Q: What does r2SCAN give for ζ-N$_{3}$Ti$_{4}$?
A: The conventional cell volume (hexagonal axes, Z = 3) is 225.1 Å³.

Task: estimate the r2SCAN result for monoclinic F$_{7}$HfPb (#6).
Answer: volume of the conventional unit cell (Z = 2) 293.9 Å³

Q: What does r2SCAN give for monoclinic Ba$_{3}$BrO$_{2}$ (#11)?
A: The unit cell volume is 407.6 Å³ and the number of formula units Z is 2.

Q: What does PBE give for Ruddlesden–Popper O$_{7}$Sr$_{3}$Ti$_{2}$ (#139)?
A: The unit-cell volume (24 atoms) is 316.6 Å³.

Q: What does r2SCAN+rVV10 give for monoclinic K$_{2}$PdF$_{4}$ (potassium tetrafluoropalladate(II)) (#12)?
A: The cell volume (Z = 2) is 232.5 Å³ and the volume per atom is 16.61 Å³.

Task: estimate the BLYP result for trigonal HgMgSe$_{3}$Zn (#156).
Answer: volume of the unit cell 172.4 Å³ and number of formula units Z 1

Q: What does LDA give for orthorhombic Cd$_{3}$HgSe$_{2}$Te$_{2}$ (#25)?
A: The unit cell volume is 242.4 Å³ and the number of formula units Z is 1.

Task: estimate the PBEsol result for hexagonal GePtZr (#186).
Answer: cell volume V (6 atoms) 105.1 Å³ and volume per atom 17.52 Å³